Simulation summary

SrCaO2 in P-3m1 | SCAN (remark: doubtful: it includes the strain energy of another functional's geometry) | relative energy taking the P-3m1 atomic ordering with 25% unlike-species pairs as zero: 0.688 meV/atom